DFT results

- orthorhombic CoVO$_{4}$ in Cmmm, No. 65: DFT (PBEsol) volume of the unit cell (12 atoms) 107.8 Å³
- cubic SrYPd$_{4}$ in F$\bar{4}$3m, No. 216: r2SCAN meta-GGA volume of the unit cell (Z = 4) 465.6 Å³
- triclinic Hf$_{3}$TiSe$_{8}$ in P1, No. 1: MS0 volume of the unit cell 273.2 Å³, number of formula units Z 1, volume per atom 22.77 Å³
- rhombohedral K$_{2}$Sn$_{2}$O$_{3}$ in R$\bar{3}$m, No. 166: DFT (PBEsol) volume of the unit cell (hexagonal axes, Z = 3) 446.7 Å³
- Ba4Cu3O6Se in Im-3m: r2SCAN+U volume of the unit cell (28 atoms) 485.5 Å³
- GdB12H12 in Cc: r2SCAN meta-GGA volume of the unit cell 916.0 Å³, number of formula units Z 4, volume per atom 9.160 Å³
- Na2PbHfSe4 in P2/m: DFT (PBEsol) volume of the unit cell 199.3 Å³, number of formula units Z 1
- cubic Co in Im$\bar{3}$m, No. 229: BLYP volume of the unit cell (2 atoms) 23.18 Å³
- rhombohedral CoPdSi$_{4}$ in R$\bar{3}$m, No. 166: r2SCAN meta-GGA volume of the unit cell (hexagonal axes) 506.3 Å³, number of atoms in the cell 36, volume per atom 14.06 Å³
- monoclinic Na$_{3}$Nd$_{2}$PaTe$_{6}$ in C2/m, No. 12: r2SCAN+rVV10 volume of the unit cell 777.4 Å³, number of formula units Z 2
- orthorhombic Sr$_{2}$AuHg$_{3}$ in Imm2, No. 44: DFT (PBEsol) volume of the unit cell 322.2 Å³, number of atoms in the cell 12, volume per atom 26.85 Å³
- monoclinic Ac$_{2}$MgNbO$_{6}$ in P2$_{1}$/c, No. 14: r2SCAN meta-GGA volume of the unit cell (20 atoms) 268.4 Å³
- orthorhombic Sc$_{4}$Ag$_{4}$Al$_{3}$In in Imm2, No. 44: PET-OMat-S (machine-learned potential) volume of the unit cell 470.3 Å³, number of formula units Z 2
- monoclinic Sc$_{2}$Ni$_{3}$Sn$_{2}$ in Cm, No. 8: MACE-MPA-0 (machine-learned potential) volume of the unit cell (Z = 2) 238.8 Å³
- monoclinic FeRuP$_{2}$ in C2, No. 5: PET-OMat-S (machine-learned potential) volume of the unit cell 103.2 Å³, number of atoms in the cell 8, volume per atom 12.89 Å³
- NbGa3B2 in P3m1: r2SCAN meta-GGA volume of the unit cell 1057 Å³, number of formula units Z 13
- hexagonal Y$_{2}$RuGa$_{3}$ in P6$_{3}$/mmc, No. 194: r2SCAN meta-GGA volume of the unit cell (Z = 2) 222.6 Å³
- CaInGaO4 in P21/c: HSE06 hybrid DFT volume of the unit cell 636.2 Å³, number of formula units Z 8, volume per atom 11.36 Å³
- cubic NaBa$_{2}$RuO$_{6}$ in Fm$\bar{3}$m, No. 225: r2SCAN meta-GGA volume of the unit cell (Z = 4) 561.0 Å³
- Bi in Im-3m: DFT-LDA volume of the unit cell (2 atoms) 60.15 Å³
- Ta5W4Ru in P4/mmm: r2SCAN meta-GGA volume of the unit cell 165.8 Å³, number of formula units Z 1
- MgMn2S4 in Imma: r2SCAN meta-GGA volume of the unit cell 528.9 Å³, number of atoms in the cell 28, volume per atom 18.89 Å³
- tetragonal CsAgI$_{2}$ in P4/nmm, No. 129: HSE06 hybrid DFT volume of the unit cell (8 atoms) 353.9 Å³
- monoclinic CuZn$_{23}$Mo$_{7}$TcN$_{32}$ in Cm, No. 8: r2SCANh volume of the unit cell 1541 Å³, number of atoms in the cell 128